| crystal | space group | case | functional | result |
|---|---|---|---|---|
| Sr₂CoSbN | P4/mmm | - | r2SCAN | energy above the convex hull 71 meV/atom; cohesive energy Ec 3.90 eV/atom; density of states at the Fermi level 0.62 per eV per atom; bare electronic specific heat coefficient γ 7.25 mJ/(mol K²); density 5.31 g/cm3; formation energy with SOC -0.769 eV/atom |
| Ca₃Al₃N₅ (calcium aluminum nitride) | P1̄ | - | r²SCAN+rVV10, harmonic | upper-to-lower edge frequency ratio of the lowest phonon band gap (r2SCAN, 1 if no gap) 1; zero-point energy (ZPE) calculated with r2SCAN 76.4 meV/atom; vib. entropy (298 K, r2SCAN) 179 J/(mol K) |
| Co-Rh-Pd compound CoRh₂Pd | I4̄m2 | - | PBEsol+DMFT | Sommerfeld coefficient 44.52 mJ/(mol K²) |
| chromium tetraboride (CrB4) | Immm | -0.8% biaxial strain in the (001) plane | PBEsol+DMFT | Sommerfeld coefficient 1.155 mJ/(mol K²) |
| La₂MgRh₃Si₄ (lanthanum magnesium rhodium silicide) | P4̄m2 | - | r2SCAN | energy above the convex hull 85 meV/atom; cohesive energy Ec 5.35 eV/atom; density of states at the Fermi level 0.58 per eV per atom; bare electronic specific heat coefficient γ 13.8 mJ/(mol K²); density 6.52 g/cm3 |
| CaInGa6 | Pmm2 | - | r2SCAN | energy above the convex hull 90 meV/atom; cohesive energy Ec 2.86 eV/atom; density of states at the Fermi level 0.29 per eV per atom; bare electronic specific heat coefficient γ 5.44 mJ/(mol K²); density 5.78 g/cm3 |
| Ba-Ga compound BaGa₃ | P6₃/mmc | - | r2SCAN | energy above the convex hull 101 meV/atom; cohesive energy Ec 3.07 eV/atom; density of states at the Fermi level 0.62 per eV per atom; bare electronic specific heat coefficient γ 5.88 mJ/(mol K²); density 5.52 g/cm3 |
| MgNb₂O₄ (magnesium niobium oxide) | Pnnm | - | r²SCAN, quasi-harmonic to first order, at constant pressure, with the electrons' part, if any | Cp(300 K) from r2SCAN 128.8 J/(mol K) |